DFT results

CaInF6 (calcium indium fluoride) (Fm-3m) by PBEsol -> DOS within ~0.2 eV of EF 1.677 states/eV per atom, Hill shear modulus 13.56 GPa, isotropic Young's modulus in the Voigt–Reuss–Hill (VRH) scheme 37.45 GPa, second-order elastic constant C11 123.0 GPa, second-order elastic constant C12 16.92 GPa, second-order elastic constant C44 2.67 GPa
Ca3ZnGe5O14 (P321), at 300 K by r²SCAN -> lattice thermal conductivity along the a axis 1.3 W/(m·K), lattice thermal conductivity along the b axis 1.3 W/(m·K), lattice thermal conductivity κl in the c direction 1.8 W/(m·K)
RbBaPuO4 (rubidium barium plutonium oxide) (I4mm) by r²SCAN -> energy separation to the next valence band of the same spin 0.23 eV
Nb2O5(100) on AlInN2(010) [wurtzite (10-10)] by r²SCAN+rVV10 -> work of separation per unit area 1.27 J/m2, minimum distance across the interface d_min 2.10 angstrom, interfacial dipole shift 1.41 eV